Computed values

* silicon-nitrogen glass (42.9 at.% Si and 57.1 at.% N), F-for-N substitution: HSE06 (remark: this method missed its lab check in oxides; a learned potential made the glass; only 2 of 6 sites gave a value) standard deviation of the site distribution of vertical levels for the +1 to 0 transition, referenced to the valence band top 1.50 eV